Calculated properties

## W5Mo (P-3m1), (10-10) surface plane
r2SCAN+rVV10 results
surface energy: 4.00 J/m^2

## V4CoAuC2 (P-6m2)
r2SCAN results
ρλ figure of merit along the worst transport axis: 21.0 ×10⁻¹⁶ Ω m²

## Tl3La2AcTe6 (C2/m)
r2SCAN + spin-orbit coupling results
energy separation of the spin-split valence bands: 0.00 meV
linear-in-k valence-band spin-splitting parameter: 0.00 eV Å
magnitude of the conduction-band spin splitting: 0.00 meV
spin-splitting parameter α of the conduction band: 0.00 eV Å

## NdSc3Hf4O14 (R-3m)
GW (G0W0@r2SCAN) results
remark: 4f levels left out
calculated band-gap energy: 4.61 eV

## CsRbAuAs (P2_1/m)
r2SCAN+rVV10 results
splitting of the top two valence bands: 0.74 eV

## La2YMg6 (P6/mmm)
r2SCAN results
5d-projected electron count per La site in the occupied bands: 3.0
centre of gravity of the occupied La 5d states with respect to the Fermi energy: -1.30 eV
4f-projected electron count per La site in the occupied bands: 0.1
centre of gravity of the occupied La 4f states with respect to the Fermi energy: -0.68 eV
4d-projected electron count per Y site in the occupied bands: 2.6
centre of gravity of the occupied Y 4d states with respect to the Fermi energy: -1.22 eV

## SrNiGa2 (Cmcm)
r2SCAN results
3d-projected electron count per Ni site in the occupied bands: 8.9
centre of gravity of the occupied Ni 3d states with respect to the Fermi energy: -1.86 eV
4s-projected electron count per Ga site in the occupied bands: 1.3
centre of gravity of the occupied Ga 4s states with respect to the Fermi energy: -6.44 eV
4p-projected electron count per Ga site in the occupied bands: 2.5
centre of gravity of the occupied Ga 4p states with respect to the Fermi energy: -2.79 eV

## IrCu2Al (F-43m)
MACE-MPA-0 (machine-learned potential) results
formation energy per atom: -0.32 eV/atom

## Ti3Cu2Ga (P4/mmm)
r2SCAN results
C11: 203 GPa
C12: 67.6 GPa
C13: 113 GPa
C33: 185 GPa
C44: 97.2 GPa
C66: 45.9 GPa

## Hg4SSe2Te (Cmmm), on the lattice of Eu4SSe2Te
PBEsol results
lowest optical-branch frequency at the BZ center (negative for an imaginary mode): -122.6 cm⁻¹

## zinc-blende gallium monoarsenide (F-43m), Li_Ga, defect formation energy minimized over growth conditions
r2SCAN with HSE06 band edges results
remark: further charges may be stable
formation energy in the 0 charge state with the Fermi level at the valence band maximum: 2.20 eV
formation energy in the -1 charge state with the Fermi level at the valence band maximum: 2.23 eV
formation energy in the -2 charge state with the Fermi level at the valence band maximum: 2.35 eV

## ScNi15Al4 (P4/mmm)
r2SCAN results
μ_0M_s: 0.21 T
P(EF): -65 %

## C6H18O6OsP3S6 (C2/c)
r2SCAN+rVV10 results
average Bader volume of Os: 15.6 Å^3
average Bader volume of H: 6.6 Å^3
average Bader volume of C: 9.1 Å^3
average Bader volume of P: 6.5 Å^3
average Bader volume of O: 14.5 Å^3
average Bader volume of S: 29.0 Å^3

## SrAl2 (P6/mmm), (11-20) surface plane, t_film = 13.9 Å
r2SCAN results
remark: doubtful: it includes the strain energy of another functional's geometry
surface energy: 1.09 J/m^2

## AgGaTeS (Cc)
r2SCAN+rVV10 results
E above hull: 27 meV per atom
cohesive energy (E_coh): 3.38 eV/atom
D_calc: 5.53 g/cm^3
ΔHf (incl. SOC): -0.430 eV/atom

## ordered LaAgAl0.5In0.5Ga2 (Pmm2)
HSE06 results
B0: 75 GPa

## amorphous O-Ta (28.6 at.% Ta, balance O), C_i, avg. over sites
r2SCAN results
remark: the same calculation in HSE06 failed its lab check; a learned potential made the glass
trap level Et − Ev (-/3-): 3.20 eV
trap level Et − Ev (2-/4-): 3.07 eV
trap level Et − Ev (2+/-): 3.02 eV
trap level Et − Ev (+/2-): 2.97 eV
trap level Et − Ev (-/4-): 3.05 eV
trap level Et − Ev (2+/2-): 3.01 eV

## ordered BaTe0.25S0.75 (Cmmm)
r2SCAN+rVV10 results
E above hull: 41 meV per atom
cohesive energy (E_coh): 4.90 eV/atom
D_calc: 4.56 g/cm^3
ΔHf (incl. SOC): -2.322 eV/atom

## Ta2VS6 (Cm)
r2SCAN+rVV10 results
B0: 49 GPa

## Ru2B3(10-10) on a RbTmO2(10-14) substrate, coincidence cell 2
r2SCAN+rVV10 with HSE06 band edges results
remark: this method failed a lab check: a barrier's change between two metals on one substrate; 4f levels left out
electron barrier height: 2.17 eV
hole barrier height: 2.95 eV

## GaAs0.5625Sb0.4375/GaAs interface, pseudomorphic on GaAs(001)
HSE06 + spin-orbit coupling results
conduction band discontinuity ΔEc (positive if higher in GaAs): -0.151 eV
valence band discontinuity ΔEv (positive if higher in GaAs0.5625Sb0.4375): 0.661 eV
calculated energy gap of GaAs0.5625Sb0.4375: 0.794 eV
calculated energy gap of GaAs: 1.30 eV

## KAuO (I4/mmm)
r2SCAN shifted to the HSE06 gap + spin-orbit coupling results
ordinary refractive index at 589 nm: 2.20
nc(589 nm): 1.97

## Y2Cu3InGa4 (P-4m2)
r2SCAN results
interband imaginary permittivity ε″ at 0.5 eV: 68
interband imaginary permittivity ε″ at 0.75 eV: 34
interband imaginary permittivity ε″ at 1 eV: 20
interband imaginary permittivity ε″ at 1.25 eV: 19
interband imaginary permittivity ε″ at 1.5 eV: 18
interband imaginary permittivity ε″ at 2 eV: 17

## LiPaSe2 (R-3m)
r2SCAN results
net magnetization: 0.00 Bohr magnetons per atom